DFT results

| crystal | space group | theory | result |
|---|---|---|---|
| Ti2Si | P4/nmm | HSE06 hybrid DFT | average DOS within approximately ±0.2 eV of the Fermi level 0.709 states/eV per atom |
| Ti2FeCoSb2 | I-42d | DFT (PBEsol) | volume 16.6 Å^3/atom |
| Hf4AlAsN2 | P-6m2 | r2SCAN meta-GGA | Al-site Vzz -4.82 ×10²¹ V/m²; Al quadrupolar asymmetry parameter ηQ 0.00; magnitude of the Al quadrupole coupling constant 17.1 MHz; highest-frequency Al NQR line 5.13 MHz; As-site Vzz 2.21 ×10²¹ V/m²; As quadrupolar asymmetry parameter ηQ 0.00 |
| UFe2Ge2 | I4/mmm | r2SCAN meta-GGA | unscreened plasma energy of the conduction electrons 3.70 eV; lowest principal unscreened plasma frequency 3.49 eV; position of the lowest plasmon resonance 16.55 eV; percentage of solar radiation absorbed by an opaque slab 47 %; T_lum (film thickness 10 nm) 30 %; hyperbolic window width 0.00 eV |